Simulation summary

## Cr2InAs3 (P1)
r2SCAN+rVV10 results
remark: the magnetic order is undecided
total magnetic moment: 0.01 μB/formula unit

## monoclinic Co2NbSn2V (Pm)
DFT-r2SCAN results
total spin moment: 0.00 μB per formula unit

## cubic HfO8Te3 (Ia-3)
DFT-HSE06 results
net magnetisation per formula unit: 0.00 Bohr magnetons

## orthorhombic Al3La5Ni2 (Cmcm)
DFT-r2SCAN results
net magnetisation per formula unit: 0.00 Bohr magnetons

## rhombohedral BiCoO6Sr3 (R-3c)
PBE+U results
total spin moment per formula unit: 0.00 μB

## CaFe2As2 (I4/mmm)
DFT-r2SCAN results
net moment: 0.00 μB/formula unit

## LiOCN (R3m)
DFT-r2SCAN results
total spin moment: 0.00 μB/formula unit

## monoclinic ClF6Li3 (C2/m)
DFT-HSE06 results
magnetic moment: 0.00 μB per formula unit